Calculated properties

glassy SiO₂-MgO (31 mol% MgO, balance SiO₂); r²SCAN+rVV10 (remark: a learned potential made the glass; this method failed its lab check; its conductivities tend to be low); harmonic (Allen-Feldman) thermal conductivity at 600 K: 1.14 W/(m·K)
La₂GaSn₈ (P4/mmm, No. 123); r2SCAN; formation energy from the elements: -0.31 eV/atom